DFT results

According to r2SCAN with HSE06 band edges, a Ni atom occupying a Mg lattice site (Ni_Mg) in trimagnesium diphosphide (No. 206) (remark: further charges may be stable) has a zero-phonon line for electron capture in charge state +1 of 1.66 eV, a structural relaxation energy after a defect of charge +1 captures an electron of 0.30 eV, a mean phonon energy ħω for electron capture at q = +1 of 36 meV, a lower bound to the Huang-Rhys S factor for electron capture at a centre in charge state +1 of 8.1, a classical activation energy for non-radiative electron capture by a centre of charge +1 of 1.56 eV and a vertical emission energy for radiative electron capture by the +1 state of 1.36 eV.